Simulation summary

## Hg24Zn7TaSe32 [I-42m]
r²SCAN+rVV10 results
volume of the unit cell (128 atoms): 3514 Å³

## Ca3PI3 [Pmm2]
DFT-r2SCAN results
volume of the unit cell (Z = 1): 280.5 Å³

## intermetallic ZrRuCoGa [F-43m]
DFT-PBEsol results
volume of the unit cell: 228.0 Å³
number of atoms in the cell: 16

## BeCN2 [Cmc21]
r²SCAN+rVV10 results
volume of the unit cell: 119.8 Å³
number of formula units Z: 4

## Zr3GaC2 [P63/mmc]
DFT-r2SCAN results
volume of the unit cell (12 atoms): 188.8 Å³

## Na2Mo2O7 (sodium molybdenum oxide) [C2/m]
DFT-r2SCAN results
volume of the unit cell (22 atoms): 346.1 Å³
volume per atom: 15.73 Å³

## L12 Ni3Fe [Pm-3m]
DFT-HSE06 results
volume of the unit cell (4 atoms): 45.05 Å³

## Li7W5O16 [P-1]
r²SCAN+U results
volume of the unit cell (Z = 1): 307.4 Å³
volume per atom: 10.98 Å³

## WMoCo [P3m1]
DFT-r2SCAN results
volume of the unit cell (3 atoms): 43.56 Å³

## AgAlGeS4 [I-4]
AM05 results
volume of the unit cell: 312.9 Å³
number of formula units Z: 2

## PbBrF [Pnma]
revTPSS results
volume of the unit cell (Z = 4): 280.8 Å³

## SiGe3O8 [P3m1]
SevenNet-l3i5 (machine-learned potential) results
volume of the unit cell: 242.0 Å³
number of formula units Z: 1
volume per atom: 20.16 Å³

## Mg2CdTe3 [Cmc21]
optB86b-vdW+U results
volume of the unit cell (Z = 4): 821.3 Å³

## intermetallic TiMo4 [R-3m]
PET-OMat-S (machine-learned potential) results
volume of the unit cell (hexagonal axes): 236.1 Å³
number of formula units Z: 3

## Ba2ZnSi (barium zinc silicide) [R3m]
r²SCAN+SOC results
volume of the unit cell (hexagonal axes): 446.5 Å³
number of formula units Z: 3
volume per atom: 37.21 Å³

## CrF3 (chromium fluoride) [R-3c]
rev-vdW-DF2 results
volume of the unit cell (hexagonal axes): 280.6 Å³
number of atoms in the cell: 24
volume per atom: 11.69 Å³

## sulvanite-type Cu3TaS4
DFT-r2SCAN results
volume of the unit cell: 165.8 Å³
number of atoms in the cell: 8

## BaAu5 [P6/mmm]
DFT-r2SCAN results
volume of the unit cell (Z = 1): 133.6 Å³
volume per atom: 22.26 Å³

## Cd4S3Se [P3m1]
DFT-r2SCAN results
volume of the unit cell: 210.3 Å³
number of formula units Z: 1

## Bi3TaO7 (bismuth tantalum oxide) [P-1]
SevenNet-0+D3(BJ) (machine-learned potential) results
volume of the unit cell: 325.4 Å³
number of formula units Z: 2

## HfGeSiS6 [P2]
SevenNet-l3i5 (machine-learned potential) results
volume of the unit cell (Z = 1): 300.8 Å³
volume per atom: 33.42 Å³

## PbZrO3 [P4mm]
DFT-PBE results
volume of the unit cell: 74.70 Å³
number of formula units Z: 1

## ScHfP2 (scandium hafnium phosphide) [R-3m]
DFT-r2SCAN results
volume of the unit cell (hexagonal axes, Z = 3): 218.8 Å³
volume per atom: 18.23 Å³

## Zn3N2O8 [P21/c]
DFT-PBEsol results
volume of the unit cell (26 atoms): 256.1 Å³

## zinc-blende ZnS [F-43m]
TPSS results
volume of the unit cell (Z = 4): 158.0 Å³

## LaYV2O8 (lanthanum yttrium vanadium oxide) [I-4m2]
DFT-r2SCAN results
volume of the unit cell: 342.0 Å³
number of formula units Z: 2

## RbNaHfCl6 (rubidium sodium hafnium chloride) [P-31c]
r²SCAN+rVV10 results
volume of the unit cell (Z = 2): 557.1 Å³

## intermetallic MgPt2Al [I4/mmm]
PET-OMat-S (machine-learned potential) results
volume of the unit cell: 121.1 Å³
number of formula units Z: 2
volume per atom: 15.13 Å³

## intermetallic Fe3CoAl4 [P4/mmm]
DFT-PBEsol results
volume of the unit cell: 91.55 Å³
number of formula units Z: 1

## wurtzite AlN [P63mc]
DFT-PBEsol results
volume of the unit cell (4 atoms): 41.81 Å³

## Be4Cl3F5 [P1]
DFT-r2SCAN results
volume of the unit cell (Z = 1): 193.0 Å³

## epsilon-TaN [P-62m]
DFT-r2SCAN results
volume of the unit cell: 68.49 Å³
number of atoms in the cell: 6